r2SCAN predicts that orthorhombic YbFeIn₂ [Cmcm, No. 63] (remark: another spin order may be lower) has a net magnetic moment per formula unit of 2.54 μB. HSE06 gives L21-Ni₂TiAl a net magnetic moment per formula unit of 0.63 μB. r2SCAN gives orthorhombic CaLaFeH₅ [Imm2, No. 44] a magnetic moment of 0.00 μB/formula unit. r2SCANh predicts that orthorhombic LiMg₂AlS₄ [Pmn2₁, No. 31] has a net moment of 0.00 μB per formula unit. r2SCAN+rVV10 gives Ca2PN3 [Cmce] a net moment per formula unit of 0.00 μB. PBEsol predicts that MnCrTi2O6 [R3] (remark: another spin order may be lower) has a magnetic moment of 7.0 μB/formula unit. r2SCAN predicts that AlNb3O6 [P63/mcm] has a magnetic moment per formula unit of 0.00 μB. r2SCAN predicts that monoclinic Ba₂Sc₃Sn₄ [P2₁/c, No. 14] has a magnetic moment of 0.9 μB/formula unit.